DFT-PBEsol predicts that AgCd2AlSe4 (space group I-42m) has a volume of the conventional unit cell (Z = 2) of 416.6 Å³. MACE-MPA-0 (machine-learned potential) predicts that YTiSO6 (space group P312) has a volume of the conventional unit cell of 101.3 Å³ and a number of formula units Z of 1.